{"formula": "Ga₂Ge₂IrRhRuZn", "sg": "Pnn2", "xc": "r²SCAN", "net magnetization [μ_B/atom]": 0.00}